Calculated properties

Q: What does r2SCAN give for potassium manganese fluoride (KMn2F6) in C2?
A: The unit cell volume (72 atoms) is 1066 Å³.

Task: estimate the MACE-MPA-0 (machine-learned potential) result for barium strontium tin oxide (BaSr2Sn3O9) in P-3m1.
Answer: unit cell volume 212.1 Å³, number of formula units Z 1 and volume per atom 14.14 Å³

Task: estimate the PBEsol result for NdAu2Si2 in I4/mmm (remark: not the ground state).
Answer: unit cell volume (Z = 2) 185.4 Å³ and volume per atom 18.54 Å³

Task: estimate the PBEsol result for scandium nickel osmium phosphide (ScNi3Os3P4) in P-6.
Answer: unit cell volume 140.8 Å³ and number of formula units Z 1